DFT results

Heusler Ni2MnSn (Fm-3m) by r2SCAN => total magnetic moment per formula unit 4.43 μB
Ca3MnNb2O9 (P-3m1, trigonal) by PBE+U (remark: another spin order may be lower) => total magnetic moment per formula unit 5.00 μB
AgIn6Li2Se12Tl3 (Cm, monoclinic) by r²SCAN+rVV10 => total magnetic moment per formula unit 0.00 μB
MnPSe3 (R-3, rhombohedral) by revPBE+D3 (remark: D3 may have made this false; in its own antiferromagnetic order) => total magnetic moment per formula unit 0.00 μB
Hf3RuSi3 (Cmcm, orthorhombic) by r2SCAN => total magnetic moment per formula unit 0.00 μB
CHf2N (R-3m, rhombohedral) by r2SCAN => total magnetic moment per formula unit 0.00 μB
LiTlO (P3m1) by r2SCAN => total magnetic moment per formula unit 0.00 μB
Pd5SZn (P4/mmm, tetragonal) by r2SCAN => total magnetic moment per formula unit 0.00 μB
Pd4Se (P-421c, tetragonal) by r2SCAN => total magnetic moment per formula unit 0.00 μB
Cs3Ga7Sb4Si6 (F-43m, cubic) by r²SCAN+rVV10 => total magnetic moment per formula unit 0.00 μB
YSc7C6 (R3) by r²SCAN+rVV10 => total magnetic moment per formula unit 0.00 μB
O3PbRu (Pm-3m, cubic) by PBE (remark: another spin order may be lower) => total magnetic moment per formula unit 1.50 μB
B6RhRu2Tc (P3m1, trigonal) by r2SCAN => total magnetic moment per formula unit 0.00 μB
Al2As2K2O7 (R-3m, rhombohedral) by r²SCAN+rVV10 => total magnetic moment per formula unit 0.00 μB
F6Li2Ti (P-31m, trigonal) by r2SCAN => total magnetic moment per formula unit 0.00 μB
Al4Cu2LaSi (Pmm2, orthorhombic) by r2SCAN => total magnetic moment per formula unit 0.00 μB
B2MnW2 (P4/mbm, tetragonal) by r2SCAN => total magnetic moment per formula unit 0.00 μB
Mn5Be4Ga3 (P4/mmm) by r²SCAN+rVV10 => total magnetic moment per formula unit 2.91 μB
Au2V (Cmcm, orthorhombic) by PBEsol => total magnetic moment per formula unit 0.00 μB
FeF3 (Pm-3m) by r²SCAN+U => total magnetic moment per formula unit 0.00 μB
VPb2 (P6222) by rMS-RPBEl (remark: not the ground state) => total magnetic moment per formula unit 3.12 μB
AlCu5Fe2 (Pbam, orthorhombic) by PBE => total magnetic moment per formula unit 0.00 μB
Ba4N2Br (R-3m) by r²SCAN+rVV10 => total magnetic moment per formula unit 0.00 μB
Mg2O5Ta2 (R-3, rhombohedral) by r2SCAN => total magnetic moment per formula unit 0.00 μB